Computed values

Rb4K2AsP [C2/m]; DFT (PBEsol); conventional cell volume: 1231 Å³; number of formula units Z: 4
InNi₁₂Sb₃ [#123]; r2SCAN meta-GGA; unit-cell volume (16 atoms): 201.0 Å³
Ga7As2Sb5 [R3m]; PET-MAD-S 1.6 (machine-learned potential); volume of the conventional unit cell (hexagonal axes, 42 atoms): 1140 Å³
ordered InP₀.₅Sb₀.₅ [#156]; MACE-MPA-0 (machine-learned potential); unit cell volume: 124.6 Å³; number of atoms in the cell: 4; volume per atom: 31.15 Å³
B₂Fe₃Zn [#12]; r2SCAN meta-GGA; volume of the conventional unit cell: 231.1 Å³; number of atoms in the cell: 24
AlPd₂V [#123]; r2SCAN meta-GGA; cell volume: 56.18 Å³; number of atoms in the cell: 4
CdSeTeZn [#156]; DFT (PBE); conventional cell volume: 235.9 Å³; number of formula units Z: 2
RbNa2TaSe4 [I-42m]; SCAN+rVV10; unit cell volume: 490.8 Å³; number of formula units Z: 2
Cd₉O₂S₇ [#115]; r2SCAN meta-GGA; cell volume V: 824.0 Å³; number of atoms in the cell: 36; volume per atom: 22.89 Å³
BiLa₃O₁₂Sc₄ [#1]; PET-MAD-S 1.6 (machine-learned potential); unit-cell volume (Z = 1): 268.1 Å³; volume per atom: 13.41 Å³
indium(III) arsenate [#63]; r2SCAN meta-GGA; unit-cell volume: 314.4 Å³; number of atoms in the cell: 24
L12 Pd3Au [Pm-3m]; PET-OMAD-S (machine-learned potential); cell volume: 60.49 Å³; number of atoms in the cell: 4
Ag12CuAu [Cmmm]; EAM (force field); volume of the unit cell: 468.6 Å³; number of formula units Z: 2
AgBaCuS₂ [#67]; DFT-LDA; volume of the conventional unit cell (Z = 4): 407.2 Å³
Cr₂O₄Pt [#74]; PBE+U; unit cell volume: 325.6 Å³; number of formula units Z: 4; volume per atom: 11.63 Å³
CsF₂Mn [#63]; r²SCAN+U; unit cell volume: 351.2 Å³; number of formula units Z: 4